- Ag2CdSiTe4 [I-42m, #121], V_Cd: r2SCAN+rVV10 with HSE06 band edges (remark: further charges may be stable) number of unpaired spins in charge state -1 1, number of unpaired spins in charge state -2 0.00
- Ba(AsF6)F [P-1, #2], K_Ba: r2SCAN with HSE06 band edges number of unpaired spins in charge state +1 0.00, number of unpaired spins in charge state 0 1, number of unpaired spins in charge state -1 0.00
- Sr2TbAlSe5 [Cmc2_1, #36], Co_Al: r2SCAN+rVV10 with HSE06 band edges number of unpaired spins in charge state 0 4, number of unpaired spins in charge state -1 3, number of unpaired spins in charge state -2 2
- Ba4RhSbO8 [Cmmm], interstitial Sb: r2SCAN with HSE06 band edges (remark: further charges may be stable) number of unpaired spins in charge state +3 0.00, number of unpaired spins in charge state +2 1